Simulation summary

Ti2CuSi4 in Cmcm
functional: r²SCAN
reflectivity at 450 nm: 51 %
reflectivity at 550 nm: 52 %
reflectivity at 633 nm: 53 %
reflectivity at 650 nm: 54 %

La2Pd4Al3Ge in P-4m2
functional: r²SCAN
reflectivity at 450 nm: 46 %
reflectivity at 550 nm: 57 %
reflectivity at 633 nm: 62 %
reflectivity at 650 nm: 63 %